Mg2SnGe(SO4)6 (space group R3) by r2SCANh -> total magnetic moment 0.00 μB/formula unit
UNiSn2 (space group P4/nmm) by BEEF-vdW (remark: not the ground state) -> total magnetic moment 2.44 μB/formula unit
rucklidgeite (PbBi2Te4) by r2SCAN+rVV10 -> total magnetic moment 0.00 μB/formula unit
RbZn2Bi2 (space group P4/nmm) by r2SCAN+rVV10 -> total magnetic moment 0.00 μB/formula unit